Crystal & Space group & System & Method & Remark & Result & expt. \\
\hline
Zn3Al2O6 & R3m & - & r2SCAN meta-GGA & - & V/N 10.4 A^3/atom & - \\
Ta3Pd2 & I4/mmm & - & r²SCAN+SOC & - & D(E) averaged from about 0.2 eV below to about 0.2 eV above EF 0.659 states/eV per atom & - \\
Pt2PbSi2 & P6_3/mmc & - & HSE06 hybrid DFT & - & theoretical band gap Eg 0.00 eV & - \\
YPSe3S & P-1 & Br_Se, 2i Wyckoff site with reduced coordinates (0.43, 0.26, 0.38) & r²SCAN+rVV10 with HSE06 band edges & - & number of unpaired electrons in the +1 charge state 0.00; number of unpaired electrons in the 0 charge state 1; number of unpaired electrons in the -1 charge state 0.00 & - \\
CsPdUS3 & Cmcm & - & r²SCAN+rVV10 & - & convex hull distance ΔE_hull 0.0 meV per atom; cohesive energy of the solid 4.88 eV per atom; mass per unit volume 6.19 g/cm3; ΔHf (incl. SOC) -1.475 eV per atom & - \\
Ca3CuZn & C2/m & - & r2SCAN meta-GGA & - & interband contribution to ε2 at 3 eV 3.8; interband contribution to ε2 at 5 eV 2.9 & - \\
FeTi3Sn2(PO4)6 & P1 & - & r²SCAN+U and HSE06 & - & high-frequency dielectric constant 3.47; lattice contribution to the permittivity ε_latt 9.16; index of refraction 1.86; birefringence Δn 0.040; reflectance in the transparent region below the gap 0.091; electronic polarisability 50.9 Å³ per formula unit & - \\
Ba12Ir2Au5 & C2/m & - & r2SCAN meta-GGA & - & Ba-5d N(EF) per eV per Ba atom 0.64; Ir-5d N(EF) per eV per Ir atom 0.10; Au-5d N(EF) per eV per Au atom 0.018 & - \\
ZrNiZn11 & C2/m & - & r2SCAN meta-GGA & - & V/N 14.2 A^3/atom & - \\
C2H4O & P2_1/c & - & r²SCAN+rVV10 & - & mean Bader charge on carbon atoms 0.35 e; mean Bader charge on hydrogen atoms 0.08 e; mean Bader charge on oxygen atoms -1.00 e & - \\
YCrSbO6 & P-31c & - & r²SCAN+U & - & mass per unit volume 5.42 g/cm3 & - \\
Er2Al & Pnma & - & r2SCAN meta-GGA & - & minimum swap energy ΔE_swap over pairs of unlike atoms 1.76 eV & - \\
Mn3FeHg2Al2 & Fmmm & on the lattice of Mn3FeZn2Al2 & PBEsol+DMFT & - & largest long-lived d-shell local moment in the paramagnetic state 2.565 μB; largest instantaneous d-shell magnetic moment 2.945 μB & - \\
Mg3AuGa3Ge2 & P-62m & - & r2SCAN meta-GGA & - & V/N 18.2 A^3/atom & - \\
La3Y3ScSe8 & R-3m & - & r²SCAN+rVV10 & - & electric field gradient Vzz at La -2.56 ×10²¹ V/m²; ηQ(La) 0.44; La quadrupolar coupling constant CQ (absolute value) 12.8 MHz; highest NQR transition frequency for La 2.68 MHz; electric field gradient Vzz at Y 0.47 ×10²¹ V/m²; ηQ(Y) 0.89 & - \\
NbSb2(10-1) on top of LiTl(100), fit 4 & - & - & r²SCAN+rVV10 & - & ideal work of separation 1.26 J m-2; minimum interfacial distance 2.55 Å; work function difference (NbSb2 minus LiTl) 2.03 eV & - \\
tritin tetroxide (Sn3O4) & P2_1/c & [001] axis strained uniaxially by +1.5% & r²SCAN+rVV10 & - & longest O bond length in the first coordination shell 2.118 Å; mean strain normal to the load axis -0.608 % & - \\
LiMgVO4 & Cmcm & electron transport & r²SCAN+SOC & The electrons are so heavy that they may hop rather than move in bands, which the calculation assumes & maximum PF/τ at 300 K 9.1 ×10¹⁰ W/(m K² s); maximum PF/τ at 600 K 17 ×10¹⁰ W/(m K² s); maximum PF/τ at 900 K 17 ×10¹⁰ W/(m K² s) & - \\
Ag2GeTe2S & Cmc2_1 & Te_Ge, under the most favorable growth conditions for the defect & r²SCAN+rVV10 with HSE06 band edges & further charges may be stable & E_f(q = 0, EF = E_VBM) 0.77 eV & - \\
KLa2NbO6 & C2/m & - & GW (G0W0 from HSE06) & - & theoretical direct band gap 5.879 eV & - \\
cubic sodium chlorate & - & - & optB86b-vdW & - & elastic tensor component C33 58.1 GPa; elastic tensor component C44 13.0 GPa; elastic tensor component C66 13.0 GPa & C44 11.6 GPa (cubic, single crystal, 298 K) \\
Al2O3/Tc3Ru interface & - & - & r2SCAN meta-GGA & a learned potential made the glass & work function of the separated electrode 4.25 eV; unrelaxed work of separation 1.90 J m-2 & - \\
Ni6Zn2Al & P-62m & - & r2SCAN meta-GGA & - & optical reflectivity R at 450 nm 53 %; optical reflectivity R at 550 nm 60 %; optical reflectivity R at 633 nm 61 %; optical reflectivity R at 650 nm 62 % & - \\
zinc blende magnesium selenide & - & under 1 GPa & r²SCANh & - & theoretical band gap Eg 3.97 eV & MgSe (zincblende, F-43m) at ambient pressure: band gap 4.0 eV \\